Calculated properties

r2SCAN+rVV10 predicts that Tl2MgTe2 (space group P-3m1) has a magnetic moment per formula unit of 0.00 μB.
DFT-r2SCAN predicts that Ta4FeSi3 (space group I4/mcm) has a net magnetic moment of 0.00 μB per formula unit.
DFT-PBEsol gives IrAg2Co3 (space group P2/m) (remark: another spin order may be lower) a net moment per formula unit of 5.72 μB.
RPBE predicts that Ru2Ge3 (space group I4/mmm) (remark: another spin order may be lower) has a net magnetic moment of 0.92 μB per formula unit.
DFT-r2SCAN gives LiBeH3 (space group P2_1) a total spin moment of 0.00 μB/formula unit.
DFT-r2SCAN predicts that Ca3LaFe8As8 (space group C2/m) has a total magnetic moment of 0.14 μB per formula unit.
DFT-r2SCAN gives BaB2O4 (space group C2/c) a magnetic moment per formula unit of 0.00 μB.
PBE+U predicts that LiEuPb (space group P6_3mc) (remark: another spin order may be lower) has a magnetic moment of 7.30 μB per formula unit.
DFT (LDA) predicts that CuCoPtNi (space group Pmmm) (remark: another spin order may be lower) has a total magnetic moment of 2.50 μB/formula unit.
PBE+U predicts that Fe4B6O15 (space group R3) (remark: another spin order may be lower) has a total spin moment per formula unit of 10.0 μB.
r2SCAN+rVV10 gives YCBr (space group C2/m) a magnetic moment of 0.00 μB/formula unit.
DFT-HSE06 gives langasite-type Ca3Al3TaSi2O14 a total spin moment of 0.00 μB per formula unit.
vdW-DF predicts that FePtSb (space group P-62m) (remark: another spin order may be lower) has a total spin moment of 2.69 μB per formula unit.
DFT-r2SCAN gives Sr4PtO6 (space group R-3c) a net magnetic moment of 0.00 μB/formula unit.
HSEsol predicts that CsLu(AsO4)F (space group Pna2_1) has a magnetic moment per formula unit of 0.00 μB.
HSE06+D3 gives Pd2IBr3 (space group Cc) a net moment of 0.00 μB/formula unit.